Formula  Symmetry  System  Functional  Remark  Result
As2 Cu1 O6  No. 12  -  r2SCAN and HSE06  -  highest LO frequency of the IR-active modes 781 cm^-1
C24H30N6O6S2  P-1  -  r2SCAN+rVV10  -  N 2p PDOS per atom integrated over occupied states 4.2; band center ε_2p − E_VBM of occupied N states -5.93 eV; S 3p PDOS per atom integrated over occupied states 1.4; band center ε_3p − E_VBM of occupied S states -7.24 eV
Mn4 O5 V1  No. 87  start: r²SCAN+U  spin-polarised G₀W₀@r2SCAN+U (with PBEsol+U's spin-orbit coupling added)  -  G0W0(r2SCAN+U) quasiparticle gap including SOC 1.58 eV; energy separation between spin-up and spin-down CBMs from one-shot GW on r2SCAN+U with spin-orbit interaction 0.00 eV; SOC-corrected offset of the lowest empty d level above the CBM in one-shot GW starting from r2SCAN+U 1.86 eV
Gd2Fe2CP2  C2/m  -  r2SCAN+DMFT at 600 K with a fixed double counting, paramagnetic  -  DMFT gap in the paramagnetic phase 0.0 eV; mass enhancement m*/m from DFT+DMFT 1.22; Sommerfeld parameter γ per f.u. in dynamical mean-field theory (DMFT) 15.5 mJ/(mol K²); largest instantaneous local magnetic moment along one axis from DMFT 1.72 μ_B; largest long-lived local moment of the paramagnet along a single axis from dynamical mean-field theory 0.20 μ_B
Mn1 Rh4  No. 87  -  r²SCAN  -  g(EF) 1.15 per eV per atom
Na2 Ni1 O6 Os1  No. 14  -  r2SCAN+U  -  mean Bader charge on sodium atoms 0.89 e; mean Bader charge on nickel atoms 1.45 e; mean Bader charge on osmium atoms 2.96 e; mean Bader charge on oxygen atoms -1.03 e
Se1 Zr2  No. 129  -  r²SCAN  -  modulus of elasticity in shear 46.3 GPa; Young's modulus E 119 GPa; negative ratio of transverse to axial strain 0.28; density 6.70 g/cc; K 87.7 GPa; universal anisotropy 1.0
C9H20N2O4  Cmc21  -  r2SCAN+rVV10  -  formation energy relative to the convex hull 210 meV per atom; cohesive energy (E_coh) 4.21 eV atom⁻¹; density 1.33 g/cc
Cl6 Cr1 K1 Sc1  No. 15  -  r2SCAN+U+rVV10  -  total magnetic moment per atom 0.44 μ_B/atom
CaCo3V4O12  Im-3  Cl substituting for O, 1 in 24  r²SCAN  -  mean distance between the dopant and its 3 nearest neighbours 2.240 Å; lattice volume change on a per-atom basis 3.059 %
Ba3 O6 Ru1  No. 14  -  r²SCAN  has imaginary modes; without LO-TO splitting  highest optical phonon frequency at Γ 703 cm^-1
CaFe2O4-type CaCo₂O₄  -  -  r2SCAN+U  -  volume 9.3 Å^3/atom
Mn3 O4 V1  No. 65  start: HSE06  DFT (HSE06)  -  bandgap of the HSE06 calculation used as input to G0W0 2.14 eV
melt-quenched amorphous Si₇₂H₂₈ (2.260 g/cc)  -  -  r2SCAN+rVV10  a learned potential made the glass  harmonic cV at 500 K 0.986 kJ/(kg K); harmonic cV at 600 K 1.03 kJ/(kg K)
Ca3 Ga8 Mg1 O16  No. 6  -  r²SCAN  -  calculated band gap Eg 3.97 eV
Cd2 Pb2 S3 Te1  No. 6  +1.5% uniaxial strain along [010]  r²SCAN  -  volume 30.5 Å^3/atom